r2SCAN+U predicts that monoclinic CsFeCr₂O₈ (C2/m) has a unit cell volume of 408.0 Å³ and a number of atoms in the cell of 24.

r2SCANh gives rhombohedral Zr₈PoO₈Se₇ (R3) a cell volume V (hexagonal axes, 72 atoms) of 1218 Å³.

DFT-r2SCAN gives rhombohedral Fe₃CoGa (R3̄m) a cell volume V (hexagonal axes, Z = 6) of 354.6 Å³.

r2SCAN+D3(BJ) predicts that tetragonal Ti₃RuPd₄ (P4/mmm) has a unit-cell volume (Z = 1) of 118.1 Å³ and a volume per atom of 14.76 Å³.

EAM (force field) predicts that tetragonal Fe₄Pd₄Ni₅ (I4/m) has a cell volume of 325.6 Å³ and a number of atoms in the cell of 26.

r2SCAN+D4 gives hexagonal bismuth selenide bromide (P6₃mc) a volume of the unit cell of 192.1 Å³ and a number of atoms in the cell of 6.

optPBE-vdW predicts that monoclinic Zr₃Nb₃C₄ (C2) has a cell volume (Z = 2) of 286.0 Å³ and a volume per atom of 14.30 Å³.

EAM (force field) predicts that Co3AlNi4 (P2/m) has a unit cell volume (8 atoms) of 92.37 Å³.